Computed values

Task: estimate the DFT-r2SCAN result for Au2GaBO4 [I-4].
Answer: formation energy -1.1 eV/atom

Q: What does DFT-r2SCAN give for Ag2ZrS3 [C2/m]?
A: The energy above hull is 29 meV/atom, the cohesive energy is 4.31 eV/atom and the density is 5.15 g/cm³.

Q: What does r2SCAN with HSE06 band edges give for a Fe_Zn center in Zn2Ge2AsP3 [C2] (in the growth that favours it most)?
A: The formation energy with Fermi level at valence band top (charge +2) is 1.32 eV, the formation energy with Fermi level at valence band top (charge +1) is 0.96 eV, the formation energy with Fermi level at valence band top (charge 0) is 1.11 eV, the formation energy with Fermi level at valence band top (charge -1) is 2.06 eV, the formation energy with Fermi level at valence band top (charge -2) is 4.10 eV and the formation energy with Fermi level at valence band top (charge -3) is 6.42 eV.

Q: What does DFT-r2SCAN give for molybdenum monocarbide [Amm2]?
A: The shear modulus is 252.3 GPa and the Young's modulus is 616 GPa.

Task: estimate the HSE06, with r2SCAN's spin-orbit correction result for Cu3In2Ga3P2S6 [I-43m] (light: 638, lifetime: 1, gap: HSE06, bands: semilocal).
Answer: computed band gap in the cell 1.84 eV

Task: estimate the r2SCAN with spin–orbit coupling result for Ca2ZrTiSi2O10 [P-1].
Answer: valence spin splitting 0.00 meV, valence spin splitting coefficient α 0.00 eV Å, conduction spin splitting 0.00 meV and conduction spin splitting coefficient α 0.00 eV Å

Q: What does r2SCAN+rVV10 give for AsTe2 [P21]?
A: The energy above hull is 48 meV/atom, the cohesive energy is 2.65 eV/atom, the density is 5.89 g/cm³ and the formation energy with spin-orbit coupling is 0.043 eV/atom.

Task: estimate the HISS result for NiAgCu2(100) surface [I4/mmm] (5.6 Å film) (remark: doubtful).
Answer: density of states within about 0.2 eV of the Fermi level 0.232 states/eV per atom

Q: What does DFT-r2SCAN give for Ba6Ge5N2(001) surface [Pmmn] (2 Ba termination above BaGe2)?
A: The outer atoms move out from slab middle (Ba) is 0.03 Å.

Task: estimate the DFT (LDA) result for a Sb_Ru center in B2 ruthenium monoaluminide (1 in 16).
Answer: density of states within about 0.4 eV of the Fermi level 0.590 states/eV per atom

Task: estimate the DFT-PBEsol result for MnFe8Co3Pd4 [P4mm].
Answer: lattice constant a 2.676 Å, lattice constant c 26.87 Å, density 9.529 g/cm³ and mean distance to the nearest neighbour 2.488 Å

Task: estimate the mBEEF result for Rb2CaSnO4 [P2/m] (remark: doubtful).
Answer: hole mass (harmonic mean over directions) 1.509 m_e